Computed values

Compound & Space group & System & Method & Remark & Result \\
\hline
C10H8CoN6O4S2 & P-1 & - & r2SCAN+rVV10 and HSE06 & - & static dielectric constant 5.0 \\
rhombohedral RbLaS₂(10-11)/tetragonal Bi₂O₂Se(103) interface & - & - & r2SCAN+rVV10 & - & work of separation 0.88 J/m²; shortest distance across 2.34 Å; interface dipole -1.11 eV \\
Cu2WSe4 & I-42m & at 300 K & r2SCAN+rVV10 & - & lattice thermal conductivity within one 100 nm grain (a) 4.1 W/(m K); lattice thermal conductivity within one 100 nm grain (b) 4.1 W/(m K); lattice thermal conductivity within one 100 nm grain (c) 0.68 W/(m K) \\
monoclinic sodium antimony disulfide (NaSbS$_2$) & C2/m, No. 12 & - & optB88-vdW & doubtful & hole mass (harmonic mean over directions) 0.793 m_e \\